Calculated properties

- CaIn₂Ir₄Sn₄, film, in (001) orientation,, about 14 Å thick (on the ordered crystal's own axes), with Ge for the outermost Sn: HSE12 work function 5.00 eV
- AgVF₆ (C2/m), conduction electrons: r2SCAN + spin-orbit coupling (remark: The undoped crystal's own electrons and holes change the coefficient by 10 μV/K or more up to 10¹⁸ per cm³ at 600 K and up to 10²⁰ at 900 K, and the second set's often at heavier doping and lower temperature too. Those values, of which some even have their sign reversed, hang on the gap, and on giving electrons and holes the same relaxation time. r2SCAN usually makes a gap too narrow. HSE06 gives these bands a gap of 2.10 eV; The electrons are so heavy that they may hop rather than move in bands, which the calculation assumes) highest power factor over relaxation time (300 K) 8.5 ×10¹⁰ W/(m K² s), highest power factor over relaxation time (600 K) 7.3 ×10¹⁰ W/(m K² s), highest power factor over relaxation time (900 K) 5.6 ×10¹⁰ W/(m K² s)